DFT results

monolayer LaOCl stacked on monolayer MoSeTe | r2SCAN+rVV10 | binding energy per unit area 13.2 meV Å⁻² | interlayer spacing 3.61 angstrom | interface dipole -0.0586 eV